Hf2WAl3 (R-3m)
functional: HSE06
volume of the unit cell (hexagonal axes): 314.6 Å³
number of atoms in the cell: 18
volume per atom: 17.48 Å³

L11 NiCu (R-3m)
functional: optB88-vdW
cell volume (hexagonal axes): 67.51 Å³
number of formula units Z: 3

As2 Sb1 Te3 (P-3m1)
functional: LDA
cell volume V: 331.2 Å³
number of formula units Z: 2

N3 P1 Th3 (R-3)
functional: r2SCAN
volume of the conventional unit cell (hexagonal axes): 889.1 Å³
number of formula units Z: 6

Al1 As8 B7 (Pmm2)
functional: r2SCAN+D3(BJ)
unit cell volume (Z = 1): 309.7 Å³
volume per atom: 19.36 Å³

bismuth telluride (Bi2Te3) (Pnma)
functional: r2SCAN+D3(BJ)
volume of the unit cell (20 atoms): 702.4 Å³
volume per atom: 35.12 Å³

TaNb4C5 (Immm)
functional: r2SCAN
cell volume V: 224.4 Å³
number of formula units Z: 2

ordered WSi0.5Ge1.5 (Amm2)
functional: PBEsol
cell volume (12 atoms): 177.9 Å³

barium calcium tin bromide (BaCa2SnBr8) (P2/m)
functional: r2SCAN+rVV10
volume of the conventional unit cell: 422.6 Å³
number of formula units Z: 1

Al1 Ba1 Ga1 Se6 Si1 (P1)
functional: PBEsol
unit-cell volume: 257.6 Å³
number of atoms in the cell: 10

Cu1 Ge2 O5 (Pnnm)
functional: r2SCAN
volume of the conventional unit cell (32 atoms): 389.4 Å³
volume per atom: 12.17 Å³

BeGaAsTe (P-421m)
functional: r2SCAN
unit cell volume (16 atoms): 362.4 Å³

V14N15 (P-6m2)
functional: PBEsol
unit-cell volume: 241.9 Å³
number of formula units Z: 1
volume per atom: 8.340 Å³

tantalum niobium nitride (Ta2NbN3) (P-6m2)
functional: r2SCAN
cell volume: 64.80 Å³
number of formula units Z: 1

Zr6CuZn intermetallic (Pm-3)
functional: PBEsol
unit cell volume: 156.1 Å³
number of atoms in the cell: 8
volume per atom: 19.51 Å³

α-Ti (P63/mmc)
functional: PBE
volume of the conventional unit cell: 34.70 Å³
number of atoms in the cell: 2

calcium copper phosphide (CaCuP) (F-43m)
functional: r2SCAN
conventional cell volume (12 atoms): 239.9 Å³
volume per atom: 19.99 Å³

zirconium chromium nitride (Zr5CrN6) (Pmmm)
functional: PET-OMat-S (machine-learned potential)
volume of the unit cell: 140.2 Å³
number of formula units Z: 1

As4 B1 Ga4 N1 (Imm2)
functional: r2SCAN
cell volume V (Z = 2): 371.0 Å³

TaMoN (P4/nmm)
functional: r2SCAN
unit cell volume (Z = 2): 74.00 Å³

cobalt ruthenium silicide (CoRuSi2) (P21)
functional: r2SCAN
unit cell volume (Z = 2): 96.08 Å³

Co5Au (Cmmm)
functional: PBEsol
conventional cell volume (12 atoms): 138.0 Å³
volume per atom: 11.50 Å³

Fe3Pt6MnNi2 intermetallic (C2/m)
functional: PBEsol
remark: not the ground state
conventional cell volume: 320.7 Å³
number of atoms in the cell: 24
volume per atom: 13.36 Å³

potassium bismuth titanium oxide (KBiTi2O6) (P4/mmm)
functional: r2SCAN
unit cell volume: 118.5 Å³
number of atoms in the cell: 10

sulvanite Cu3NbSe4 (P-43m)
functional: r2SCANh
cell volume V: 182.6 Å³
number of atoms in the cell: 8

YCu4In (F-43m)
functional: PBEsol
volume of the conventional unit cell (24 atoms): 362.8 Å³

C2 K2 O6 Pt1 (C2/m)
functional: r2SCAN
volume of the conventional unit cell (Z = 2): 313.1 Å³
volume per atom: 14.23 Å³

CeB6 (Pm-3m)
functional: PBEsol
unit cell volume (Z = 1): 68.39 Å³

potassium nickel plutonium selenide (KNiPuSe3) (P21/m)
functional: r2SCAN+rVV10
unit cell volume (Z = 2): 327.5 Å³
volume per atom: 27.29 Å³

cadmium nickel silicide (Cd2Ni3Si) (R-3m)
functional: mBEEF
unit cell volume (hexagonal axes): 243.1 Å³
number of atoms in the cell: 18
volume per atom: 13.51 Å³

iridium tantalum oxide (IrTa2O6) (P42/mnm)
functional: r2SCAN
volume of the conventional unit cell: 207.7 Å³
number of formula units Z: 2

copper cadmium gallium oxide (CuCdGaO3) (P3m1)
functional: r2SCAN
unit cell volume: 66.86 Å³
number of atoms in the cell: 6
volume per atom: 11.14 Å³